Calculated properties

DFT (r2SCAN) run on orthorhombic NiPd3Ge2 [Ibam, orthorhombic] finished: absorption of a small sphere in water (400 to 700 nm) = 16 μm²/μm³, absorption of a small sphere in water (700 to 1350 nm) = 4.2 μm²/μm³
DFT (r2SCAN) run on tetragonal HfCuP2 [P4/nmm, tetragonal] finished: absorption of a small sphere in water (400 to 700 nm) = 13 μm²/μm³, absorption of a small sphere in water (700 to 1350 nm) = 4.9 μm²/μm³
r2SCAN+rVV10 run on orthorhombic YAuGeTe3 [Cmcm, orthorhombic] finished: absorption of a small sphere in water (400 to 700 nm) = 7.6 μm²/μm³, absorption of a small sphere in water (700 to 1350 nm) = 1.4 μm²/μm³
DFT (r2SCAN) run on rhombohedral LaAu12Al6 [R-3m, rhombohedral] finished: absorption of a small sphere in water (400 to 700 nm) = 16 μm²/μm³, absorption of a small sphere in water (700 to 1350 nm) = 2.6 μm²/μm³
DFT (r2SCAN) run on orthorhombic Pr3Zn11 [Immm, orthorhombic] finished: absorption of a small sphere in water (400 to 700 nm) = 14 μm²/μm³, absorption of a small sphere in water (700 to 1350 nm) = 4.5 μm²/μm³
r2SCAN+rVV10 run on Pd2SbTe2 [P63/mmc] finished: absorption of a small sphere in water (400 to 700 nm) = 15 μm²/μm³, absorption of a small sphere in water (700 to 1350 nm) = 3.7 μm²/μm³
DFT (r2SCAN) run on TaRhPt [Imm2] finished: absorption of a small sphere in water (400 to 700 nm) = 8.8 μm²/μm³, absorption of a small sphere in water (700 to 1350 nm) = 4.9 μm²/μm³
DFT (r2SCAN) run on tetragonal LaRu2Ga2B [P4/mmm, tetragonal] finished: absorption of a small sphere in water (400 to 700 nm) = 14 μm²/μm³, absorption of a small sphere in water (700 to 1350 nm) = 6.2 μm²/μm³